According to r2SCAN, La3CoSi3 (space group C2/m, #12) has a convex hull distance ΔE_hull of 64 meV atom⁻¹, a cohesive energy of 5.03 eV atom⁻¹, an electronic DOS g(E_F) of 0.53 per eV per atom, an unenhanced Sommerfeld coefficient γ of 8.68 mJ/(mol K²) and a ρ of 5.69 g/cm3.
At the r2SCAN level, Ca2Ag2Ga (space group C2/m, #12) shows a convex hull distance ΔE_hull of 47 meV atom⁻¹, a cohesive energy of 2.90 eV atom⁻¹, an electronic DOS g(E_F) of 0.58 per eV per atom, an unenhanced Sommerfeld coefficient γ of 6.85 mJ/(mol K²) and a ρ of 5.01 g/cm3.
At the PBEsol+DMFT level, the (110) facet of CrMn2Si (space group P4/mmm, #123) (7.9 Å film) shows a Sommerfeld coefficient γ of 19.292 mJ/(mol K²).
At the PBEsol+DMFT level, TiSn2NbTe8 (space group P3m1) shows a Sommerfeld coefficient γ of 20.58 mJ/(mol K²).
At the r2SCAN level, Zn2SiAs3 (space group Imm2) shows a convex hull distance ΔE_hull of 54 meV atom⁻¹, a cohesive energy of 2.91 eV atom⁻¹, an electronic DOS g(E_F) of 0.19 per eV per atom, an unenhanced Sommerfeld coefficient γ of 2.64 mJ/(mol K²) and a ρ of 4.93 g/cm3.
At the r2SCAN level, Y5Zr3Ni16As12 (space group P-62m, #189) shows a convex hull distance ΔE_hull of 0.0 meV atom⁻¹, a cohesive energy of 4.96 eV atom⁻¹, an electronic DOS g(E_F) of 0.50 per eV per atom, an unenhanced Sommerfeld coefficient γ of 42.1 mJ/(mol K²) and a ρ of 7.79 g/cm3.
According to r2SCAN+DMFT at 600 K with a fixed double counting, Lu2Fe3CoSi4 (space group P4/nmm) (double counting: fixed, bands: r2scan, kelvin: 600) has a DMFT magnetic-ion character of the band-edge states (lesser of the two edge values, 0 if there is no gap or a broad band defines it) of 0.00 % and an electronic heat capacity coefficient by DMFT of 54 mJ/(mol K²).
At the PBEsol+DMFT level, Co4Ni5Pt (space group Amm2, #38) shows a Sommerfeld coefficient γ of 196.3 mJ/(mol K²).
At the PBEsol+DMFT level, Hf3TiBi2As2 (space group P-3m1, #164) (P-3m1 order with 50% unlike pairs) shows a Sommerfeld coefficient γ of 5.736 mJ/(mol K²).
At the PBEsol+DMFT level, LaCoC2 (space group P4/nmm) shows a Sommerfeld coefficient γ of 3.548 mJ/(mol K²).
According to PBEsol+DMFT, RhAu (space group Fddd, #70) has a Sommerfeld coefficient γ of 13.054 mJ/(mol K²).
At the r2SCAN+DMFT at 600 K with a fixed double counting level, Ti3OsIr (space group C2/m, #12) shows a DMFT magnetic-ion character of the band-edge states (lesser of the two edge values, 0 if there is no gap or a broad band defines it) of 0.00 % and an electronic heat capacity coefficient by DMFT of 12.5 mJ/(mol K²).